When orthorhombic ScB3N4 [Amm2] (Imm2 ordering) is calculated with SCAN, the median optical excitation energy is 6.206 eV.
We ran HSE06+BSE on monoclinic NbTaIn2O8 [P2] and found that its median optical excitation energy is 7.775 eV.